trigonal TaNb₂C₃ (tantalum niobium carbide) in P3̄m1, #164 was studied in PET-MAD-S 1.6 (machine-learned potential), where its unit-cell volume equals 67.61 Å³, its number of atoms in the cell equals 6 and its volume per atom equals 11.27 Å³. Within rev-vdW-DF2, Pt5PdTe4S8 in P1 is found to have a unit-cell volume of 381.2 Å³ and a number of atoms in the cell of 18. tetragonal Ba₃Sn₂ intermetallic in P4/mbm, #127 was studied in r2SCAN, where its unit-cell volume equals 432.0 Å³, its number of formula units Z equals 2 and its volume per atom equals 43.20 Å³. tetragonal Ba₂PdPt₄As₃ (barium palladium platinum arsenide) in P4̄m2, #115 was studied in r2SCAN, where its unit-cell volume (Z = 1) equals 209.3 Å³ and its volume per atom equals 20.93 Å³. Within r2SCAN+rVV10, monoclinic Ti₅As₂ (titanium arsenide) in P2₁/m, #11 is found to have a unit-cell volume (Z = 2) of 224.8 Å³ and a volume per atom of 16.06 Å³. Ca3MgAsSe2Cl in Immm was studied in r2SCAN, where its unit-cell volume equals 395.8 Å³ and its number of formula units Z equals 2. monoclinic HfAl₄GeSi₂O₁₄ in Cm, #8 was studied in PBEsol, where its unit-cell volume (44 atoms) equals 476.8 Å³. HfZrTi2As2 in Cmcm was studied in OFR2, where its unit-cell volume equals 413.1 Å³ and its number of formula units Z equals 4. Within r2SCAN, orthorhombic CaY₂Al₂ intermetallic in Pmmn, #59 is found to have a unit-cell volume (10 atoms) of 292.7 Å³. Within r2SCAN, rhombohedral La₃Th intermetallic in R3̄m, #166 is found to have a unit-cell volume (hexagonal axes, Z = 6) of 849.6 Å³ and a volume per atom of 35.40 Å³. rhombohedral IrCu₅ intermetallic in R32, #155 was studied in r2SCAN, where its unit-cell volume (hexagonal axes) equals 217.4 Å³ and its number of formula units Z equals 3. orthorhombic CdCr₂O₅ (cadmium chromium oxide) in Cmcm, #63 was studied in PBE+U, where its unit-cell volume (Z = 4) equals 396.5 Å³ and its volume per atom equals 12.39 Å³. Within BEEF-vdW, WTe3 in Cmcm is found to have a unit-cell volume (16 atoms) of 434.7 Å³. B4 zinc oxide was studied in LDA, where its unit-cell volume equals 45.46 Å³ and its number of formula units Z equals 2. Within PET-OMat-S (machine-learned potential), cubic Si₅C₃ in P4̄3m, #215 is found to have a unit-cell volume of 101.6 Å³ and a number of formula units Z of 1. Within r2SCAN, trigonal U₂AsN₂ in P3̄m1, #164 is found to have a unit-cell volume of 86.90 Å³ and a number of formula units Z of 1. FeRu3O6 in Cmmm was studied in r2SCAN+U, where its unit-cell volume (Z = 2) equals 221.2 Å³. Fr3AtI2Br3Cl3 in Cm was studied in PET-MAD-S 1.6 (machine-learned potential), where its unit-cell volume equals 925.1 Å³ and its number of atoms in the cell equals 24. Within SevenNet-l3i5+D3(BJ) (machine-learned potential), orthorhombic silver(III) oxide (Ag₂O₃) in Fdd2, #43 is found to have a unit-cell volume of 510.1 Å³ and a number of formula units Z of 8. orthorhombic CsCuHgF₆ (cesium copper mercury fluoride) in Imma, #74 was studied in r2SCAN, where its unit-cell volume (36 atoms) equals 592.9 Å³. NaYCu2O4 in P4/mmm was studied in HSE06, where its unit-cell volume equals 93.76 Å³ and its number of atoms in the cell equals 8. hexagonal KAcTe₂ (potassium actinium telluride) in P6₃/mmc, #194 was studied in r2SCAN, where its unit-cell volume equals 336.8 Å³ and its number of atoms in the cell equals 8. Within r2SCAN, monoclinic V₃Pd₇ intermetallic in C2/m, #12 is found to have a unit-cell volume of 292.2 Å³ and a number of atoms in the cell of 20. monoclinic NaCuPdO₄ (sodium copper palladium oxide) in P2/m, #10 was studied in r2SCAN, where its unit-cell volume (7 atoms) equals 91.14 Å³. Within r2SCAN, orthorhombic AgScS₂ (silver scandium sulfide) in Cmmm, #65 is found to have a unit-cell volume (24 atoms) of 466.1 Å³. Within r2SCAN, monoclinic Al₇O₂₃P₅ in C2, #5 is found to have a unit-cell volume (70 atoms) of 896.7 Å³. Within PBEsol, TiAu2 in I4/mmm is found to have a unit-cell volume of 98.64 Å³ and a number of formula units Z of 2. Within HSE06, orthorhombic Ag₃AsSe₄ in Pmn2₁, #31 is found to have a unit-cell volume (16 atoms) of 421.7 Å³. Within r2SCAN, Mo2PtNi in I4/mmm is found to have a unit-cell volume of 112.8 Å³ and a number of atoms in the cell of 8. Within r2SCAN, tetragonal ordered MgSe₀.₅S₀.₅ in I4̄2d, #122 is found to have a unit-cell volume of 389.0 Å³ and a number of atoms in the cell of 16. Within MACE-MPA-0 (machine-learned potential), orthorhombic SrCaSnO₄ (strontium calcium tin oxide) in Pmc2₁, #26 is found to have a unit-cell volume (14 atoms) of 201.9 Å³. Within optB86b-vdW, C14 Mn₂Nb is found to have a unit-cell volume (Z = 4) of 155.4 Å³ and a volume per atom of 12.95 Å³.